Computed values

Q: What does r2SCAN+SOC give for RbAuPSe2S (C2/m)?
A: The valence-band spin splitting Δv is 0.00 meV, the spin-splitting parameter α of the valence band is 0.00 eV Å, the conduction-band spin splitting Δc is 0.00 meV and the spin-splitting parameter α of the conduction band is 0.00 eV Å.

Task: estimate the r2SCAN+rVV10 result for Tl3Pb2SbS6 (C2/m).
Answer: principal EFG component Vzz at the Pb site 6.63 ×10²¹ V/m², (Vxx − Vyy)/Vzz at the Pb site 0.40, principal EFG component Vzz at the Sb site 5.83 ×10²¹ V/m², (Vxx − Vyy)/Vzz at the Sb site 0.19, Sb quadrupolar coupling constant CQ (absolute value) 76.5 MHz and highest Sb NQR frequency 22.8 MHz

Q: What does DFT (r2SCAN) give for Pt3Ge2 (Cmcm)?
A: The imaginary dielectric function ε2 (interband only) at 3 eV is 14 and the imaginary dielectric function ε2 (interband only) at 5 eV is 9.3.

Q: What does DFT (PBEsol) give for the (010) face of ZrTaW2C4 (P21/m) (4.7 Å thick film)?
A: The work function Φ is 4.22 eV.

Q: What does r2SCAN+rVV10 with HSE06 band edges give for a native Cu interstitial (Cu_i) in příbramite (copper antimony diselenide) (remark: further charges may be stable)?
A: The (+/-) level relative to the valence band maximum is 1.12 eV and the (+/-) level's depth below the conduction band minimum is 0.09 eV.

Task: estimate the DFT (r2SCAN) result for a Mg-for-Si substitution next to a Mg-for-Si substitution (Mg_Si–Mg_Si) in β-silicon nitride (P63/m) (remark: the host may rearrange around Mg_Si–Mg_Si(-1)).
Answer: (-/2-) level relative to the valence band maximum 0.94 eV

Task: estimate the r2SCAN+rVV10 result for NiPtS2 (P42/m).
Answer: net magnetization 0.00 μB/atom

Q: What does PBE0-1/3 give for NaLi2Sb (Fm-3m) (remark: doubtful: it includes the strain energy of another functional's geometry)?
A: The ΔE_mix vs. Fm-3m Li3Sb and Fm-3m Na3Sb is -27.62 meV atom⁻¹.